First-principles data

formula	space group	method	volume of the unit cell [Å³]	number of atoms in the cell
orthorhombic ordered Cd0.8Hg0.2Te	Imm2, no. 44	DFT-PBEsol	685.8	20